delafossite LuAgO<sub>2</sub> | r²SCAN | rms displacement along one axis at 298 K (Ag) 0.131 Å | rms displacement along one axis at 298 K (Lu) 0.080 Å | rms displacement along one axis at 298 K (O) 0.084 Å
Ni3V2O8 (Cmce) | r2SCAN+U | rms displacement along one axis at 298 K (Ni) 0.067 Å | rms displacement along one axis at 298 K (V) 0.060 Å | rms displacement along one axis at 298 K (O) 0.078 Å
LaBiIn2Te4 (P2/m) | r2SCAN+rVV10 | rms displacement along one axis at 298 K (La) 0.116 Å | rms displacement along one axis at 298 K (Bi) 0.152 Å | rms displacement along one axis at 298 K (In) 0.161 Å | rms displacement along one axis at 298 K (Te) 0.123 Å
FeZr<sub>6</sub>Cl<sub>14</sub> (Cmce) | r2SCAN+rVV10 | rms displacement along one axis at 298 K (Fe) 0.085 Å | rms displacement along one axis at 298 K (Zr) 0.101 Å | rms displacement along one axis at 298 K (Cl) 0.133 Å
Y<sub>2</sub>CuInS<sub>4</sub> (Cmcm) | r²SCAN | rms displacement along one axis at 298 K (Y) 0.087 Å | rms displacement along one axis at 298 K (Cu) 0.114 Å | rms displacement along one axis at 298 K (In) 0.197 Å | rms displacement along one axis at 298 K (S) 0.100 Å
ZrMoGe (Pnma) | r²SCAN | rms displacement along one axis at 298 K (Zr) 0.061 Å | rms displacement along one axis at 298 K (Mo) 0.057 Å | rms displacement along one axis at 298 K (Ge) 0.062 Å
CaPd(BO<sub>3</sub>)<sub>2</sub> (R-3) | r²SCAN | rms displacement along one axis at 298 K (Ca) 0.079 Å | rms displacement along one axis at 298 K (Pd) 0.056 Å | rms displacement along one axis at 298 K (B) 0.071 Å | rms displacement along one axis at 298 K (O) 0.081 Å
Y3Ag2Al7 (R-3m) | r²SCAN | rms displacement along one axis at 298 K (Y) 0.078 Å | rms displacement along one axis at 298 K (Ag) 0.091 Å | rms displacement along one axis at 298 K (Al) 0.082 Å
SrCa<sub>4</sub>Te<sub>5</sub> (I4/mmm) | r2SCAN+rVV10 | rms displacement along one axis at 298 K (Sr) 0.101 Å | rms displacement along one axis at 298 K (Ca) 0.111 Å | rms displacement along one axis at 298 K (Te) 0.101 Å